First-principles data

Within PBEsol+DMFT, hexagonal Au1 Ba4 Rh2 Zn1 [P-6m2] is found to have a linear specific heat coefficient γ of 15.128 mJ/(mol K²).

D022 NbPd3 [I4/mmm] (-1.5% biaxial strain in the (110) plane) was studied in PBEsol+DMFT, where its linear specific heat coefficient γ equals 5.312 mJ/(mol K²).

Within PBEsol+DMFT, La4Pd3PtGe4N4 [I-42m] is found to have a linear specific heat coefficient γ of 13.22 mJ/(mol K²).

monoclinic C1 Co2 P2 Sr2 [C2/m] was studied in PBEsol+DMFT, where its linear specific heat coefficient γ equals 14.098 mJ/(mol K²).